DFT results

Calculations on holes in C₄H₆ClCuN₁₀ in P2/c with r²SCAN with spin–orbit coupling (remark: The undoped crystal's own electrons and holes change the coefficient by 10 μV/K or more up to 10¹⁸ per cm³ at 300 K, up to 10²⁰ at 600 K and up to 10²⁰ at 900 K, and the second set's often at heavier doping and lower temperature too. Those values hang on the gap, and on giving electrons and holes the same relaxation time. r2SCAN usually makes a gap too narrow. HSE06 gives these bands a gap of 1.34 eV; The holes are so heavy that they may hop rather than move in bands, which the calculation assumes) yield a S (900 K, doping 1e+18 cm⁻³) of 179 μV K⁻¹, a S (900 K, doping 1e+19 cm⁻³) of 184 μV K⁻¹, a S (900 K, doping 1e+20 cm⁻³) of 225 μV K⁻¹ and a S (900 K, doping 1e+21 cm⁻³) of 165 μV K⁻¹. Calculations on CoO₇Sr₃Ta in Fmm2 with r²SCAN+U yield a size of the spin moment per cobalt atom with spin-orbit interaction included of 2.91 μ_B. Calculations on LaN₂STa in P4mm with r²SCAN shifted to the HSE06 gap yield a real part of the refractive index at 589 nm with the electric field perpendicular to c of 3.23 and a n_c(589 nm) of 2.81. Calculations on Cs₂Cu₂PaS₄ in C2/m with r²SCAN+rVV10 yield an E(VB) − E(VB−1) in the spin channel of the valence-band maximum of 1.15 eV. Calculations on Al₃Bi₂GaSb₂ in Fmm2 with DFT (PBEsol) yield a frequency of the lowest Γ-point optical mode (negative values denote imaginary frequencies) of 45.18 1/cm. Calculations on BaF₈SrZn₂ in I4̄ with r2SCAN meta-GGA yield a root-mean-square displacement of barium along the c axis at 298 K of 0.097 Å, a root-mean-square displacement of barium perpendicular to the c axis at 298 K of 0.111 Å, a root-mean-square displacement of strontium along the c axis at 298 K of 0.098 Å, a root-mean-square displacement of strontium perpendicular to the c axis at 298 K of 0.111 Å, a root-mean-square displacement of zinc along the c axis at 298 K of 0.141 Å and a root-mean-square displacement of zinc perpendicular to the c axis at 298 K of 0.108 Å. Calculations on F₂OSb₂Sr₂Ti₂ in I4/mmm (+2.25% biaxial strain in the (001) plane, other dimensions held) with DFT (PBEsol) yield a density of states within about 0.2 eV of the Fermi energy of 0.416 states/eV per atom, an E_strain of 12.45 meV atom⁻¹ and an average in-plane stress (tensile positive) of 4.355 GPa. Calculations on SmScO3 in Pnma with r2SCAN meta-GGA yield a Pugh's ratio B/G of 1.98, a speed of sound (longitudinal) of 6.82 km s⁻¹, a transverse sound velocity of 3.75 km s⁻¹, an average sound velocity of 4.18 km s⁻¹, a Debye temperature θ_D of 533 K and a κ_L,min of 1.5 W/mK. With r2SCAN meta-GGA, we obtain for Ba₃O₇RuZr in I4mm a B_0 of 125 GPa. Calculations on TaTi2Ru in P4/mmm (on the lattice of ZrTi2Ru) with r2SCAN meta-GGA yield a density of states within about 0.2 eV of the Fermi energy of 0.889 states/eV per atom, a mean magnitude of the group velocity on the Fermi surface of 3.466 10⁵ m/s, a free-carrier plasma energy averaged over all directions of 4.437 eV, a Drude ħω_p (ab-plane component) of 4.912 eV, an intraband plasma energy for polarisation parallel to the c axis of 3.287 eV and a product of resistivity and electron mean free path, averaged over directions of 10.40 10⁻¹⁶ Ω m². Calculations on Ge₅SeTe₄ in C2/m with r²SCAN+rVV10 yield a Ge–Se nearest-neighbor distance of 2.86 Å and a Ge–Te nearest-neighbor distance of 2.93 Å. Calculations on Al₄GeNi₅ in P4/mmm with DFT (PBEsol) yield a density of states within about 0.2 eV of the Fermi energy of 0.399 states/eV per atom. With r²SCAN+rVV10, we obtain for Cr₂S₃Se in P3m1 an E_hull of 227 meV atom⁻¹, an energy of cohesion of 3.89 eV per atom and a density of 4.34 g/cc. With mTASK, we obtain for C₈H₁₈N₂O₄ in C2/m (at 1 GPa) (remark: doubtful) a m_e* of 2.80 m_e. Calculations on Ge₃Sn in P4̄m2 with r2SCAN meta-GGA yield a density of states at the Fermi energy of 0.024 per eV per atom. With r2SCAN meta-GGA, we obtain for CsLiS₂Sn in C2/m a static relative permittivity of 10. Calculations on AgAl₆RhRu₂ in Amm2 with r²SCAN+rVV10 yield a calculated band gap of 0.0 eV. With HSE06 with spin–orbit coupling, we obtain for Sn4GeTe4Se in R3m an intrinsic a-axis conductivity normalised by the relaxation time τ at room temperature of 0.078 ×10¹⁸ per Ω m s, an intrinsic a-axis conductivity normalised by the relaxation time τ at 600 K of 0.94 ×10¹⁸ per Ω m s and an intrinsic a-axis conductivity normalised by the relaxation time τ at 900 K of 3.0 ×10¹⁸ per Ω m s. Calculations on GaMnS₇Y₃ in P6₃ with r2SCAN meta-GGA yield an Y root mean square displacement (1D RMSD) at 298 K of 0.092 Å, a Mn root mean square displacement (1D RMSD) at 298 K of 0.098 Å, a Ga root mean square displacement (1D RMSD) at 298 K of 0.088 Å and a S root mean square displacement (1D RMSD) at 298 K of 0.089 Å. With r2SCAN meta-GGA, we obtain for AuBa₅Rh in C2/c a Ba 5p orbital occupancy per atom of 6.0, an occupied Ba 5p band centre relative to E_F of -14.40 eV, a Rh 4d orbital occupancy per atom of 9.1, an occupied Rh 4d band centre relative to E_F of -2.02 eV, an Au 5d orbital occupancy per atom of 9.8 and an occupied Au 5d band centre relative to E_F of -4.59 eV. Calculations on Ca₇Mn₆O₂₀SrTi₂ in P1 with HSE06 hybrid DFT yield a largest sphere-integrated Mn moment magnitude of 3.91 μ_B. With r2SCAN meta-GGA, we obtain for AuMnNi₂ in I4/mmm an atomic volume of 13 Å³/atom. Calculations on tin-119 Mössbauer spectra of Pb₂Se₆SnSr₃ in C2/m with r²SCAN+rVV10 yield a Sn isomer shift relative to CaSnO₃ or SnO₂ of 4.02 mm/s, a Sn quadrupole splitting of -0.04 mm/s, an EFG V_zz (Sn) of 0.43 ×10²¹ V/m² and an asymmetry parameter η of the Sn EFG tensor of 0.23. With r²SCAN+U, we obtain for Ba₃Fe₂O₉Te in P6₃mc a mean force-constant self-term for Ba of 103 N/m, a mean force-constant self-term for Fe of 246 N/m, a mean force-constant self-term for Te of 731 N/m and a mean force-constant self-term for O of 175 N/m.